Simulation summary

With r²SCAN+U, we obtain for NdCu3Fe4O12 (Im-3) (at 600 K) an isotopically pure lattice thermal conductivity of 5.1 W/(m K), an isochoric heat capacity of 3.80 MJ/(m³ K), a heat capacity weighted anharmonic linewidth percent of frequency of 3.4 and a cubic forces at classical thermal displacements percent of harmonic of 20.